Computed values

[GGA-PBEsol] Cu: unit cell volume (4 atoms) = 45.04 Å³
[r2SCAN+D3(BJ)] orthorhombic GeO4Zr (Cmmm, no. 65): unit cell volume = 132.5 Å³, number of atoms in the cell = 12
[GGA-PBEsol] tetragonal AgNi4 (I4/m, no. 87): unit cell volume (10 atoms) = 116.3 Å³, volume per atom = 11.63 Å³
[r2SCAN+rVV10] tetragonal Au2CaF12 (P-4m2, no. 115): unit cell volume = 233.8 Å³, number of atoms in the cell = 15
[r2SCAN-L] cubic BeCd3Se4 (P-43m, no. 215): unit cell volume = 205.9 Å³, number of formula units Z = 1
[BLYP] rhombohedral PbRu4Si3 (R3, no. 146): unit cell volume (hexagonal axes, Z = 3) = 392.0 Å³
[optB86b-vdW] hexagonal GeInN2Nb4 (P-6m2, no. 187): unit cell volume = 118.3 Å³, number of atoms in the cell = 8
[RPBE] Al2AsP (P-4m2): unit cell volume = 90.34 Å³, number of atoms in the cell = 4
[GGA-PBEsol] Ba2Sr2Hg (I4/mmm): unit cell volume (Z = 2) = 463.7 Å³
[LDA] tetragonal HfO4Zr (P-4m2, no. 115): unit cell volume (6 atoms) = 64.01 Å³
[HSE] rhombohedral AsBrSr2 (R-3m, no. 166): unit cell volume (hexagonal axes) = 401.7 Å³, number of atoms in the cell = 12
[PBE+D3(BJ)] SnSSe (Cm): unit cell volume = 720.5 Å³, number of atoms in the cell = 30, volume per atom = 24.02 Å³
[r²SCAN] tetragonal Cr4La11N20Th (P4, no. 75): unit cell volume (36 atoms) = 532.8 Å³, volume per atom = 14.80 Å³
[r²SCAN] tetragonal O6RbTi2Y (P4/mmm, no. 123): unit cell volume (Z = 1) = 148.7 Å³
[rev-vdW-DF2] monoclinic BrCaPS2 (C2/m, no. 12): unit cell volume (20 atoms) = 491.9 Å³
[PET-OMat-S (machine-learned potential)] cubic Ga2LiRu (Fm-3m, no. 225): unit cell volume (Z = 4) = 223.5 Å³
[PET-OMAD-S (machine-learned potential)] hcp Lu: unit cell volume = 54.09 Å³, number of atoms in the cell = 2
[SevenNet-l3i5+D3(BJ) (machine-learned potential)] zinc-blende BeSe: unit cell volume (Z = 4) = 134.1 Å³, volume per atom = 16.76 Å³
[r²SCAN] orthorhombic Ga3SiY3 (Imm2, no. 44): unit cell volume = 308.8 Å³, number of atoms in the cell = 14
[GGA-PBEsol] tetragonal MgPb2Se5Zn2 (I-4m2, no. 119): unit cell volume (20 atoms) = 572.5 Å³
[SOGGA] In5GaP5Sb (Pmm2): unit cell volume (Z = 1) = 306.2 Å³
[GFN1-xTB (tight binding)] β-tin Si (I41/amd): unit cell volume = 67.26 Å³, number of atoms in the cell = 4
[PET-OMAD-S (machine-learned potential)] trigonal HgPbTe3Zn (P3m1, no. 156): unit cell volume = 211.7 Å³, number of formula units Z = 1
[HSE] orthorhombic AuIO2Sr (Cmcm, no. 63): unit cell volume = 464.2 Å³, number of atoms in the cell = 20
[PET-OMat-S (machine-learned potential)] trigonal KRbSeTe (P3m1, no. 156): unit cell volume = 169.9 Å³, number of formula units Z = 1
[r²SCAN] orthorhombic BiSbSr2Zn (Cmc21, no. 36): unit cell volume = 660.9 Å³, number of atoms in the cell = 20
[r²SCAN] hexagonal AsBa (P63/mmc, no. 194): unit cell volume (4 atoms) = 142.3 Å³
[r²SCAN] orthorhombic B6Nb5 (Cmmm, no. 65): unit cell volume (Z = 2) = 237.8 Å³
[GGA-PBE] hexagonal CdGaLa (P-6m2, no. 187): unit cell volume (3 atoms) = 77.50 Å³, volume per atom = 25.83 Å³
[PET-OMAD-S (machine-learned potential)] inverse perovskite Ca3NTl: unit cell volume (Z = 1) = 115.9 Å³, volume per atom = 23.18 Å³
[SevenNet-0 (machine-learned potential)] orthorhombic O11Sr4Ti4 (Pmm2, no. 25): unit cell volume = 246.5 Å³, number of atoms in the cell = 19
[r²SCAN] monoclinic BaGdH6Rb (P21, no. 4): unit cell volume (18 atoms) = 285.7 Å³